We ran r2SCAN+rVV10 on the (10-11) surface of Na2Hf(OH)6 (R-3) (ending in H over O and Na) and found that its surface energy per unit area is 0.38 J/m2.

When OsCs₂OCl₅ (#107) is calculated with r2SCAN+rVV10, the hole effective mass in the ab plane is 13 m₀ and the hole effective mass along c is 5.6 m₀.

We ran r2SCAN on Ca2AgGeSi2 (Fmmm) and found that its electric field gradient V_zz at Si is 1.68 ×10²¹ V/m² and its silicon electric field gradient (EFG) asymmetry parameter is 0.84.

We ran r2SCAN on NbCuP2 (Pnma) and found that its abs(C_Q) for Cu is 3.65 MHz and its highest nuclear quadrupole resonance frequency of copper is 2.02 MHz.